Sc5Co2 (C2/c) was studied in r2SCAN, where its heat of formation equals -0.13 eV atom⁻¹. V₃Ta₅ (No. 123) was studied in MACE-MPA-0 (machine-learned potential), where its heat of formation equals 0.02 eV atom⁻¹. Co3Pd2Ni3 (P3m1) was studied in RPA@PBEsol (remark: doubtful: it includes the strain energy of another functional's geometry), where its heat of formation equals 0.03 eV atom⁻¹. Within r2SCAN, Ba₂₁Al₄₀ (No. 157) is found to have a heat of formation of -0.30 eV atom⁻¹. CsLaCd2Cl8 (P-1) was studied in r2SCAN+rVV10, where its heat of formation equals -1.97 eV atom⁻¹. Ca₆Au₅P (No. 65) was studied in r2SCAN, where its heat of formation equals -0.89 eV atom⁻¹. C₈H₈Cu₃I₃N₆S (No. 2) was studied in r2SCAN+rVV10, where its heat of formation equals -0.04 eV atom⁻¹. Within r2SCAN+D3(BJ), SbO₂ (antimony tetroxide) (No. 12) is found to have a heat of formation of -0.95 eV atom⁻¹. In experiments on Sb2O4 (phase not stated), the formation enthalpy is -908.12 kJ/mol (298 K). Within revTPSS, monoclinic CuO (C2/c) is found to have a heat of formation of -0.50 eV atom⁻¹. In the lab, it shows a formation enthalpy of -157.3 kJ/mol (monoclinic). AgSeO₂F (No. 11) was studied in PBEsol, where its heat of formation equals -0.78 eV atom⁻¹. Within N12, RuPt₅Pd₄ (No. 123) (remark: doubtful: it includes the strain energy of another functional's geometry) is found to have a heat of formation of -0.03 eV atom⁻¹. Within PBEsol, ordered Hf₀.₅Zr₀.₅SnS₄ (No. 12) is found to have a heat of formation of -0.94 eV atom⁻¹. Within r2SCAN, Ag₃Mg₂SbO₆ (No. 151) is found to have a heat of formation of -1.62 eV atom⁻¹. Within r2SCAN+rVV10, Tl₃S₅ (No. 2) is found to have a heat of formation of -0.21 eV atom⁻¹. IrCu₃ (No. 139) was studied in r2SCAN, where its heat of formation equals 0.14 eV atom⁻¹. ordered Hf₀.₅Zr₀.₅Sn₃S₈ (No. 8) was studied in MS-B86bl (remark: doubtful: it includes the strain energy of another functional's geometry), where its heat of formation equals -0.62 eV atom⁻¹. Within vdW-DF3-opt2, Re3B (Cmcm) is found to have a heat of formation of -0.20 eV atom⁻¹. Within r2SCAN+rVV10, ZnIn2Se2S2 (P1) is found to have a heat of formation of -0.77 eV atom⁻¹. Ca₃MoO₆ (No. 148) was studied in PBEsol, where its heat of formation equals -2.79 eV atom⁻¹. Within r2SCAN, Zr₂MnRh (No. 71) is found to have a heat of formation of -0.41 eV atom⁻¹. ZnInGaTe4 (I-4) was studied in r2SCAN+rVV10, where its heat of formation equals -0.46 eV atom⁻¹. Within r2SCAN+U, LuWO₄ (No. 13) is found to have a heat of formation of -2.95 eV atom⁻¹. Within r2SCAN, Cd3Te2S (P3m1) is found to have a heat of formation of -0.61 eV atom⁻¹. Within r2SCAN, Rb8Sr6Lu6SnTe7O42 (R-3) is found to have a heat of formation of -2.37 eV atom⁻¹.